Computed values

GaMn$_{4}$Se$_{8}$ [F$\bar{4}$3m, cubic]
functional: DFT-r2SCAN
conventional cell volume: 1151 Å³
number of formula units Z: 4
volume per atom: 22.13 Å³